Q: What does r2SCAN give for Mg2Zn2S3Te [Amm2] (-2.4% uniaxial strain along [010])?
A: The lattice constant a is 4.014 Å, the lattice constant b is 7.928 Å, the lattice constant c is 11.65 Å, the density is 3.611 g/cm³, the mean distance to the nearest neighbour is 2.417 Å and the shortest distance from Zn to its first shell of neighbours is 2.360 Å.

Q: What does r2SCAN give for Pd5Cu6Zn intermetallic [#71]?
A: The reflectance (450 nm) is 56 %, the reflectance (550 nm) is 61 %, the reflectance (633 nm) is 65 % and the reflectance (650 nm) is 65 %.

Task: estimate the r²SCAN+rVV10 result for BaCuAl [P4/nmm].
Answer: resistivity times mean free path along worst axis 52.7 ×10⁻¹⁶ Ω m² and spin polarisation of current -15 %

Task: estimate the RPBE result for tetragonal VEuO4 [#141].
Answer: energy of formation -2.59 eV/atom

Q: What does r2SCAN give for Sc3Pd2 [P4/mmm]?
A: The states at the Fermi level is 0.66 per eV per atom.

Task: estimate the r²SCAN+U result for Mg3V4P6O24 [#2].
Answer: volume 11.0 Å³/atom

Q: What does HSE06 give for LiYTi2O6 [Pmc21]?
A: The calculated least direct gap is 5.02 eV.

Task: estimate the PBEsol result for a Zr_V center (site 2 of 2) in SrTa2V2O11 (strontium tantalum vanadium oxide) [#8] (1 in 4).
Answer: substitution energy 0.64 eV